Computed values

At the HSE level, Na<sub>2</sub>CaNpBr<sub>8</sub> (P2/m) shows a calculated bandgap of 2.4 eV. According to r2SCAN with HSE06 band edges, O on As's site in CdGa4As4Se (R3m) (site 3a at 0 0 0.05) has a zero-phonon energy for electron capture at a centre of charge 0 of 0.56 eV, a lattice relaxation energy for electron capture by the 0 charge state of 0.67 eV, a mean energy of the phonons coupled to electron capture by a center of charge 0 of 9 meV, a HR factor S, lower limit (e⁻ capture, charge state 0) of 72.0 and a classical electron capture barrier for charge state 0 of 0.00 eV. At the r²SCAN level, Pd<sub>9</sub>Cu<sub>2</sub>Te (P4/mmm) shows a 4d orbital population per Pd atom (occupied states) of 9.3, an E<sub>F</sub>-referenced center of mass of the occupied Pd 4d partial DOS of -2.66 eV, a 3d orbital population per Cu atom (occupied states) of 9.8, an E<sub>F</sub>-referenced center of mass of the occupied Cu 3d partial DOS of -2.07 eV, a 5s orbital population per Te atom (occupied states) of 1.8 and an E<sub>F</sub>-referenced center of mass of the occupied Te 5s partial DOS of -12.38 eV. According to vdW-DF-cx, Sr2Ni3 (P-3m1) has a DOS within ~0.2 eV of E<sub>F</sub> of 0.888 states/eV per atom. According to r2SCAN shifted to the HSE06 gap, ThZnPN (R-3m) has a calculated offset of the absorption onset above the band gap of 0.30 eV, a threshold energy for direct absorption of 10 per micrometer of 2.95 eV, a direct-transition absorption coefficient α(589 nm) of 0.94 per μm and a η<sub>max</sub> of an ideal 0.5 μm thick solar cell (direct transitions only) of 17.5 %. According to r²SCAN, CaPuO<sub>4</sub> (R-3m) has a density-of-states mass of conduction electrons of 4.9 m0, an electron effective density of states (Nc) at 300 K of 2.7e+20 per cm³, a separation between the lowest conduction band and the next one of the same spin of 0.23 eV, an energy separation to the opposite-spin conduction band minimum of 0.71 eV, a hole effective mass m<sub>h</sub>* of 1.8 m0 and a hole DOS mass m<sub>dh</sub> of 1.2 m0. At the r²SCAN level, Ba<sub>6</sub>NiRh (R-3) shows an unscreened plasma frequency of 1.74 eV, a Fermi velocity v<sub>F</sub> (rms) of 3.23 ×10⁵ m/s, a λ × ρ<sub>0</sub> of 56.8 ×10⁻¹⁶ Ω m², a plasma frequency along the direction where it is lowest of 1.63 eV, a maximum plasma frequency of 1.94 eV and a ρ × λ (best axis) of 49.6 ×10⁻¹⁶ Ω m². At the r²SCAN level, AgHgVO<sub>4</sub> (C2) shows an electric field gradient V<sub>zz</sub> at Ag of -7.61 ×10²¹ V/m², an electric field gradient asymmetry η at the silver nucleus of 0.42, an electric field gradient V<sub>zz</sub> at V of 2.54 ×10²¹ V/m², an electric field gradient asymmetry η at the vanadium nucleus of 0.54, a magnitude of e²qQ/h at the V site of 3.19 MHz and a highest NQR transition frequency for V of 0.663 MHz. According to r2SCAN with HSE06 band edges, Li replacing Zn (Li<sub>Zn</sub>) in spinel ZnGa<sub>2</sub>O<sub>4</sub> (growth conditions most conducive to defect formation) has a formation energy at the VBM for charge state +1 of 2.10 eV, a formation energy at the VBM for charge state 0 of 2.17 eV and a formation energy at the VBM for charge state -1 of 3.09 eV. According to r²SCAN, ThPd (Pnma) has a bulk modulus K of 106 GPa. According to r2SCAN+U, LaCr(AsO4)2 (P-3m1) has a Curie–Weiss temperature of -32 K. At the HSE level, Cs<sub>2</sub>KCl<sub>3</sub> (P-3m1) shows a ΔE<sub>f</sub> of -2.1 eV per atom. According to r²SCAN, Cu<sub>2</sub>NiSnSe<sub>4</sub> (P1) has a mean Bader basin volume V<sub>Bader</sub> of Cu of 15.1 Å³, a mean Bader basin volume V<sub>Bader</sub> of Ni of 14.5 Å³, a mean Bader basin volume V<sub>Bader</sub> of Sn of 21.8 Å³ and a mean Bader basin volume V<sub>Bader</sub> of Se of 28.1 Å³. At the r²SCAN level, KAg<sub>2</sub>RhF<sub>6</sub> (R-3) shows a mean Bader basin volume V<sub>Bader</sub> of K of 18.5 Å³, a mean Bader basin volume V<sub>Bader</sub> of Ag of 21.2 Å³, a mean Bader basin volume V<sub>Bader</sub> of Rh of 11.8 Å³ and a mean Bader basin volume V<sub>Bader</sub> of F of 13.7 Å³. At the HSE level, the (100) surface of AgGaGeSe4 (I-4) (ending in half a plane of Se over half a plane of Se and AgGaGe, from the bulk band edges) shows a surface electron affinity of 4.5 eV. According to GGA-PBEsol, V<sub>2</sub>Se<sub>3</sub> (P2<sub>1</sub>/m) has a bulk modulus K of 85 GPa.